Computed values

With DFT (PBEsol), we obtain for Nb$_{12}$InSn$_3$ (No. 47) a theoretical density of 9.05 g/cm³, a signed distance to the hull of all other phases (positive above) of 10 meV atom⁻¹ and a density of states at the Fermi energy of 1.67 per eV per atom.